DFT (r2SCAN) gives Nd₃P₂Te (#164) a unit cell volume (Z = 1) of 166.6 Å³. GFN1-xTB (tight binding) predicts that Al2PAs (P-4m2) has a unit cell volume of 85.81 Å³ and a number of formula units Z of 1. r2SCAN+D3(BJ) predicts that indium gallium selenide (InGaSe₂) (#156) has a unit cell volume of 215.5 Å³ and a number of formula units Z of 2. Stillinger-Weber (force field) predicts that HgZnSeTe (Cc) has a unit cell volume of 448.6 Å³ and a number of atoms in the cell of 16. DFT-LDA predicts that Th₂AsO₂I (#99) has a unit cell volume of 121.8 Å³ and a number of formula units Z of 1. DFT (PBE) predicts that β-Sn₃N₄ has a unit cell volume (Z = 2) of 240.2 Å³ and a volume per atom of 17.16 Å³. r2SCAN+D3(BJ) predicts that BaZnO2 (Pna21) has a unit cell volume (16 atoms) of 269.5 Å³. r2SCAN+rVV10 gives TaMoS2Te2 (Pm) a unit cell volume (Z = 2) of 274.9 Å³. DFT (r2SCAN) gives CdAlAsSe (R3m) a unit cell volume (hexagonal axes, Z = 3) of 304.9 Å³. PBE+D3(BJ) predicts that InB₃N₄ (#25) has a unit cell volume (Z = 1) of 89.36 Å³. DFT (PBEsol) gives the Zr-Pd-Pt-In compound Zr₄Pd₃PtIn₈ (#139) a unit cell volume (32 atoms) of 614.8 Å³. optB88-vdW gives W₄SSe₇ (#156) a unit cell volume of 252.3 Å³ and a number of formula units Z of 1. r2SCAN+rVV10 predicts that Al₂Ge₅O₁₃ (#10) has a unit cell volume (Z = 4) of 752.8 Å³ and a volume per atom of 9.410 Å³. DFT (r2SCAN) gives WNi5Al4 (P4/mmm) a unit cell volume (10 atoms) of 119.6 Å³ and a volume per atom of 11.96 Å³. rev-vdW-DF2 gives 2H-CuInO2 (P63/mmc) a unit cell volume (8 atoms) of 114.2 Å³. r2SCAN+U predicts that gadolinium molybdenum oxide (Gd₃MoO₇) (#19) has a unit cell volume (44 atoms) of 591.4 Å³. DFT (r2SCAN) gives Tl5SbO5 (Cmc21) a unit cell volume of 1793 Å³, a number of atoms in the cell of 88 and a volume per atom of 20.37 Å³. DFT (PBEsol) predicts that lanthanum scandium oxide (LaSc₃O₆) (#44) has a unit cell volume of 246.9 Å³ and a number of atoms in the cell of 20. r2SCAN+rVV10 predicts that Al₄SbAs₃ (#215) has a unit cell volume of 194.1 Å³, a number of formula units Z of 1 and a volume per atom of 24.26 Å³. DFT (r2SCAN) predicts that gallium fluoride (GaF₃) (#221) has a unit cell volume (4 atoms) of 53.16 Å³ and a volume per atom of 13.29 Å³. DFT (PBEsol) predicts that the Ta-Nb-V compound Ta₄Nb₂V (#11) has a unit cell volume (14 atoms) of 237.4 Å³. DFT (r2SCAN) predicts that Ru₄TiCr₃La₈O₂₄ (#2) has a unit cell volume of 489.6 Å³ and a number of formula units Z of 1. DFT (r2SCAN) gives SrCoGa4 (Pmma) a unit cell volume (12 atoms) of 221.0 Å³ and a volume per atom of 18.42 Å³. PET-OMAD-S (machine-learned potential) gives L12 YPd3 (Pm-3m) a unit cell volume (Z = 1) of 66.71 Å³. r2SCAN+rVV10 gives palladium lead fluoride (PdPbF₆) (#166) a unit cell volume (hexagonal axes) of 314.6 Å³, a number of formula units Z of 3 and a volume per atom of 13.11 Å³. DFT (r2SCAN) predicts that zirconium nickel silicide (Zr₂Ni₆Si) (#12) has a unit cell volume of 229.3 Å³ and a number of atoms in the cell of 18. DFT (r2SCAN) gives EuMgC₂O₆ (#148) a unit cell volume (hexagonal axes, Z = 3) of 343.2 Å³ and a volume per atom of 11.44 Å³. TM predicts that Ti2MoCu (P4/mmm) has a unit cell volume (4 atoms) of 59.86 Å³. PBEsol+SOC predicts that Ac₂SeSBr₂ (#115) has a unit cell volume (6 atoms) of 190.9 Å³. EAM (force field) predicts that the Pd-Co compound PdCo (#166) (remark: not the ground state) has a unit cell volume (hexagonal axes) of 79.26 Å³, a number of atoms in the cell of 6 and a volume per atom of 13.21 Å³. PET-OMat-S (machine-learned potential) gives cobalt tin oxide (CoSnO₃) (#148) (remark: not the ground state) a unit cell volume (hexagonal axes, 30 atoms) of 353.9 Å³. r2SCAN+rVV10 predicts that C₁₆H₉N₃O₂S₂ (#4) has a unit cell volume of 709.1 Å³, a number of formula units Z of 2 and a volume per atom of 11.08 Å³.